ilmenite-type MnNaCl3; r2SCAN + spin-orbit coupling; magnetic anisotropy constant: -0.15 MJ/m³; magnetic anisotropy energy: -0.11 meV per magnetic atom
(221)-oriented orthorhombic ZnSr3O4 surface (Cmmm), O-terminated, with 2 Sr beneath, from the bulk band edges; r2SCAN; surface ionization energy: 3.75 eV
Ba2AuSb (Fm-3m); r2SCAN+rVV10; rms displacement along one axis at 0 K (Ba): 0.043 Å; rms displacement along one axis at 0 K (Au): 0.050 Å; rms displacement along one axis at 0 K (Sb): 0.042 Å
hexagonal MnAs(10-10) on top of rock-salt MgO(100); r2SCAN+rVV10 with HSE06 band edges (remark: this method failed a lab check: a barrier's change between two metals on one substrate); electron barrier: 4.85 eV; hole barrier: 1.84 eV
hexagonal SnAl5Sr2Ba3 (P-6m2); r2SCAN; mean Bader charge (Ba): 1.09 e; mean Bader charge (Sr): 1.26 e; mean Bader charge (Al): -0.73 e; mean Bader charge (Sn): -2.15 e
cubic PuYRb2O6 (Fm-3m), T = 600 K; r2SCAN; frequency below which heat is carried in 100 nm grains (50%): 79 cm-1; frequency below which heat is carried in 100 nm grains (90%): 324 cm-1
orthorhombic BiMgSr2P (Cmc2_1); r2SCAN+rVV10; electrons per atom (filled shells, Bi 6s): 1.8; band centre from the valence band top (filled shells, Bi 6s): -10.14 eV; electrons per atom (filled shells, Bi 6p): 4.9; band centre from the valence band top (filled shells, Bi 6p): -1.47 eV; electrons per atom (filled shells, P 3p): 4.9; band centre from the valence band top (filled shells, P 3p): -1.74 eV
tetragonal Sn3Rh4La2Sb (P-4m2); r2SCAN; field gradient Vzz (La): 3.20 ×10²¹ V/m²; field gradient's asymmetry (La): 0.70; quadrupole coupling size (La): 15.9 MHz; highest NQR line (La): 3.23 MHz; field gradient Vzz (Sb): -13.2 ×10²¹ V/m²; field gradient's asymmetry (Sb): 0.00
monoclinic Au5La4Ge2 (P2/m); r2SCAN; permittivity at 633 nm (ε1): -3.1; permittivity at 633 nm (ε2): 17
triclinic K2N2O5 (P1); r2SCAN shifted to the HSE06 gap; refractive index at 589 nm (at 29° from c): 1.36; refractive index at 589 nm (at 37° from b): 1.54; refractive index at 589 nm (at 48° from a): 1.68
cubic Ru3LuB (Pm-3m), same cell size and shape as HfRu3B; r2SCAN; lowest optical phonon at the zone centre (negative if imaginary): -43.42 cm⁻¹
Rb2Li2SiO4 (P-1), lithium antisite on the rubidium site, 2i site, fractional coordinates 0.29, 0.73, 0.02, growth regime where this defect forms most readily; r2SCAN with HSE06 band edges; formation energy with Fermi level at valence band top (charge -1): 6.36 eV
Cu(111) on a TiN(001) substrate; r2SCAN+rVV10; work of separation: 1.94 J/m²; work of adhesion (at most twice the metal's surface energy): 1.94 J/m²; contact angle: 87 degrees; spacing: 2.32 Å
VPd5Al (P4/mmm); r2SCAN; plasma frequency: 3.72 eV; rms Fermi velocity: 4.79 ×10⁵ m/s; resistivity times mean free path: 17.5 ×10⁻¹⁶ Ω m²; lowest plasma frequency: 2.31 eV; highest plasma frequency: 4.25 eV; resistivity times mean free path along best axis: 13.8 ×10⁻¹⁶ Ω m²
Cs2Ag2CaBr6 (C2/m); r2SCAN; r2SCAN gap without the coupling: 3.07 eV
RbMgGaF6 (Imma); HSE06; computed least direct gap: 8.10 eV; computed band gap with spin-orbit coupling: 7.97 eV
monoclinic Ba6SeS5 (C2/m); r2SCAN+rVV10; energy above hull: 3 meV/atom; cohesive energy: 5.06 eV/atom; density: 4.43 g/cm³
cubic perovskite PbRbCl3 (Pm-3m); HSE06 + spin-orbit coupling; undoped Seebeck coefficient (900 K): 74 μV/K
cubic Pd4Ni3SrO12 (Im-3); r2SCAN+U; interband ε2 (0.5 eV): 3.1; interband ε2 (0.75 eV): 5.3; interband ε2 (1 eV): 6.5; interband ε2 (1.25 eV): 11; interband ε2 (1.5 eV): 12; interband ε2 (2 eV): 12
SnTe2 (I-42d); r2SCAN+rVV10; computed least direct gap: 1.02 eV; computed band gap with spin-orbit coupling: 0.40 eV
triclinic C19H24N4O3 (P1); r2SCAN+rVV10; energy above hull: 147 meV/atom; cohesive energy: 4.81 eV/atom; density: 1.36 g/cm³
BaSrPdAl (R3m); r2SCAN+rVV10; computed layer band gap: 0.00 eV
orthorhombic SnNi2Sc2 (Immm); r2SCAN; mean interband ε2 from 800 to 2500 nm: 29
tetragonal Pt4Ti3Sb4 (I-42m); r2SCAN; static permittivity: 21.5
tetragonal PaYN2Te (I4mm); r2SCAN; mean Bader charge (Y): 2.00 e; mean Bader charge (Pa): 2.45 e; mean Bader charge (N): -1.62 e; mean Bader charge (Te): -1.21 e
rhombohedral BiYMn2O6 (R3), same cell size and shape as Mg2YBiO6; PET-OMat-S (machine-learned potential); lowest optical phonon at the zone centre (negative if imaginary): 111.9 cm⁻¹
SiH on GaSe; r2SCAN+rVV10; binding energy: 8.12 meV/Å²; spacing: 2.757 Å; interface dipole: -0.007 eV
SrZn2As2 (P-3m1); HSE06 + spin-orbit coupling; undoped Seebeck coefficient (a, 600 K): -479 μV/K; undoped Seebeck coefficient (a, 900 K): -365 μV/K; undoped Seebeck coefficient (c, 600 K): 905 μV/K; undoped Seebeck coefficient (c, 900 K): 587 μV/K
fcc Al(110) on top of rock-salt NaI(110), lattice match 3; r2SCAN+rVV10; shortest distance across: 2.98 Å; interface dipole: 0.594 eV
Ti4InPN2 (P-6m2); r2SCAN; field gradient Vzz (In): -22.9 ×10²¹ V/m²; field gradient's asymmetry (In): 0.00; quadrupole coupling size (In): 428 MHz; highest NQR line (In): 71.3 MHz; field gradient Vzz (P): -2.56 ×10²¹ V/m²; field gradient's asymmetry (P): 0.00
BaNi2(PO4)2 (R-3), at 300 K; r2SCAN+U; frequency below which heat is carried in 100 nm grains (50%): 97 cm-1; frequency below which heat is carried in 100 nm grains (90%): 243 cm-1
tetragonal ordered Cs0.5Rb0.5HgF4 (I-4); r2SCAN; electron mass (in the ab plane): 17 m_e